crystal & space group & case & functional & result \\
\hline
Al$_{5}$In$_{3}$As$_{8}$ & Pm, #6 & - & AMSET (on r²SCAN's bands) & μ$_{e}$ in the photovoltaic cell 902.0 cm2/V·s; μ$_{p}$ in the cell 167.8 cm2/V·s \\
(100) MnBaB$_{2}$O$_{5}$ surface & P2$_{1}$/c, #14 & terminated by O over Ba, from the bulk band edges & HSE06 & surface electron affinity -0.3 eV \\